Q: What does HSE12s give for Ag3Cu2Al3(11-20) in R3m (film 4.2 angstroms in thickness) (remark: doubtful)?
A: The density of states N(E) averaged over approximately EF ± 0.2 eV is 0.315 states/eV per atom.

Q: What does LDA give for Sr2ZnGa3Al4 in P-4m2?
A: The density of states N(E) averaged over approximately EF ± 0.2 eV is 0.196 states/eV per atom.

Q: What does GGA-PBEsol give for BaAg2BiAs in P4/nmm (remark: doubtful)?
A: The density of states N(E) averaged over approximately EF ± 0.2 eV is 0.321 states/eV per atom.

Task: estimate the WC result for a (010)-oriented film of Pt2B (thickness ≈ 8 Å) (remark: doubtful).
Answer: density of states N(E) averaged over approximately EF ± 0.2 eV 0.323 states/eV per atom

Q: What does HSE give for KCu4S3 in P4/mmm (+2% biaxial strain in the (001) plane, other dimensions held) (remark: doubtful: the k-mesh, or the interpolation on it, may be too coarse)?
A: The density of states N(E) averaged over approximately EF ± 0.2 eV is 0.363 states/eV per atom, the strain energy per atom is 4.299 meV/atom and the average in-plane stress (σxx + σyy)/2 (tensile > 0) is 1.484 GPa.

Q: What does r²SCAN give for Mo4C3(11-20) in R3m (film 7.5 angstroms in thickness)?
A: The density of states N(E) averaged over approximately EF ± 0.2 eV is 0.526 states/eV per atom.

Task: estimate the revTPSS result for SrAgBi in P-6m2.
Answer: density of states N(E) averaged over approximately EF ± 0.2 eV 0.268 states/eV per atom and average electron speed at the Fermi level 3.992 10⁵ m/s

Q: What does r²SCAN give for a (110)-oriented film of PdCd (thickness ≈ 11 Å, Ag substituted for the outermost Cd) (remark: doubtful)?
A: The density of states N(E) averaged over approximately EF ± 0.2 eV is 0.299 states/eV per atom.

Q: What does r²SCAN+rVV10 give for Pt5Pd3(1 1 0) in P4/mmm (film 5.9 angstroms in thickness) (remark: doubtful)?
A: The density of states N(E) averaged over approximately EF ± 0.2 eV is 1.807 states/eV per atom.

Task: estimate the r²SCAN result for HfPtNiZn in F-43m.
Answer: density of states N(E) averaged over approximately EF ± 0.2 eV 0.531 states/eV per atom and average electron speed at the Fermi level 5.632 10⁵ m/s

Q: What does GGA-PBEsol give for Hf2CS MAX phase in P63/mmc ((0001) biaxial strain, ε = -2%)?
A: The density of states N(E) averaged over approximately EF ± 0.2 eV is 0.163 states/eV per atom, the strain energy per atom is 14.03 meV/atom and the average in-plane stress (σxx + σyy)/2 (tensile > 0) is -7.646 GPa.

Task: estimate the r²SCAN result for Eu2Rh4AsP3 in Amm2 (remark: doubtful).
Answer: density of states N(E) averaged over approximately EF ± 0.2 eV 0.828 states/eV per atom